According to DFT-r2SCAN, SrSb2O6 (P63/mcm) has a F_vib(50 K) of 70 meV atom⁻¹, a F_vib(100 K) of 68 meV atom⁻¹, a F_vib(200 K) of 59 meV atom⁻¹, a F_vib(298 K) of 43 meV atom⁻¹, a F_vib(600 K) of -42 meV atom⁻¹ and a F_vib(1000 K) of -209 meV atom⁻¹.